When MgPdIn3 (011) (space group P21/c) is calculated with r2SCAN+rVV10, the surface energy γ is 0.82 J/m². When electrons in LiHF2 (space group R-3m) is calculated with HSE06 + SOC, the largest ratio of power factor to scattering time at 300 K is 3.6 ×10¹⁰ W/(m K² s), the largest ratio of power factor to scattering time at 600 K is 10 ×10¹⁰ W/(m K² s) and the largest ratio of power factor to scattering time at 900 K is 18 ×10¹⁰ W/(m K² s). When Nb3AlC2 (space group P63/mmc) is calculated with DFT-r2SCAN, the vibrational contribution to the free energy at 50 K is 65 meV per atom, the vibrational contribution to the free energy at 100 K is 64 meV per atom, the vibrational contribution to the free energy at 200 K is 55 meV per atom, the vibrational contribution to the free energy at 298 K is 39 meV per atom, the vibrational contribution to the free energy at 600 K is -46 meV per atom and the vibrational contribution to the free energy at 1000 K is -216 meV per atom. We ran DFT-r2SCAN on CsCl-type ZrRh and found that its ΔE_f is -0.79 eV atom⁻¹. We ran DFT-r2SCAN on Rh5Zn3 (space group Cmmm) and found that its maximum ρλ over the transport axes is 13.7 ×10⁻¹⁶ Ω m². We ran DFT-r2SCAN on Ra3SrZn2W2O12 (space group R3m) and found that its conduction-band density-of-states effective mass is 3.5 mₑ, its N_c at 300 K is 1.7e+20 cm^-3, its energy separation between the two lowest conduction bands is 0.22 eV, its hole effective mass m_h* is 1.3 mₑ, its hole density-of-states effective mass is 8.1 mₑ and its VB effective density of states at 300 K is 5.8e+20 cm^-3. When Pb3V2O8 (space group R-3m) is calculated with DFT-r2SCAN, the theoretical smallest direct gap including spin–orbit coupling (SOC) is 3.15 eV. When Na(NH3)2Br (space group C2/c) is calculated with r2SCAN+rVV10, the mean atomic volume is 11.9 Å3/atom. When B2 europium sulphide is calculated with DFT-r2SCAN, the volume-normalised absorption cross-section of a small spherical particle in water over 400–700 nm is 4.8 μm²/μm³ and the volume-normalised absorption cross-section of a small spherical particle in water over 700–1350 nm is 8.9 μm²/μm³. We ran SevenNet-0 (machine-learned potential) on Fe4PtCo3 (space group C2/m) and found that its Voigt–Reuss–Hill shear modulus is 52.93 GPa, its polycrystalline Young's modulus (Hill) is 146.2 GPa, its polycrystalline Poisson's ratio ν (Hill average) is 0.381, its aggregate compressional wave velocity V_P is 5.139 km/s, its isotropic aggregate V_S is 2.256 km/s and its Debye temperature from elastic constants is 332.3 K. We ran HISS+SOC on Ta3Mn (110) (space group P4/mmm) (film 6.6 angstroms in thickness) and found that its average DOS within approximately ±0.2 eV of the Fermi level is 0.777 states/eV per atom. When Cs2CuAuI6 (space group I4/mmm) is calculated with DFT-HSE06, the mean atomic volume is 43.3 Å3/atom. We ran DFT-HSE06 on Sn6O (space group P-31m) (remark: without LO-TO splitting) and found that its top zone-centre optical mode is 132 cm^-1. When p-type transport in BaNiO3-type barium titanium selenide is calculated with r2SCAN + SOC (remark: The undoped crystal's own electrons and holes change the coefficient by 10 μV/K or more up to 10²¹ per cm³ at 300 K, up to 10²¹ at 600 K and up to 10²¹ at 900 K, and the second set's often at heavier doping and lower temperature too. Those values, of which some even have their sign reversed, hang on the overlap, and on giving electrons and holes the same relaxation time. r2SCAN can close a real gap. HSE06 gives these bands no gap), the S (300 K, doping 1e+18 cm⁻³) is -28 μV/K, the S (300 K, doping 1e+19 cm⁻³) is -28 μV/K, the S (300 K, doping 1e+20 cm⁻³) is -25 μV/K and the S (300 K, doping 1e+21 cm⁻³) is 48 μV/K. When Y4CoCr3O12 (space group P-1) is calculated with r2SCAN+U shifted to the HSE06 gap, the refractive index at 589 nm for light polarized nearly perpendicular to the ab plane is 2.20, the n(589 nm) at 9° from the a axis is 2.22 and the n_b(589 nm) is 2.24. When ScV5Ru6 (space group Cmmm) is calculated with DFT-r2SCAN, the Curie temperature T_C is 289 K, the mean-field ordering temperature is 476 K, the Curie–Weiss θ is 475 K and the total magnon bandwidth W_mag is 421 meV.